First-principles data

Q: What does DFT-PBEsol give for Hf3Pd5 (P4/mmm)?
A: The unit cell volume is 134.0 Å³, the number of formula units Z is 1 and the volume per atom is 16.75 Å³.

Task: estimate the DFT-PBE result for Mo6Cr7 (R-3m).
Answer: unit cell volume (hexagonal axes, Z = 3) 533.1 Å³

Q: What does MACE-MPA-0 (machine-learned potential) give for LiCa5Cd5Sn (Imm2)?
A: The unit cell volume (24 atoms) is 653.4 Å³.

Q: What does CHGNet 0.3.0 (machine-learned potential) give for Sr2NiTaO6 (Fm-3m)?
A: The unit cell volume (Z = 4) is 510.4 Å³.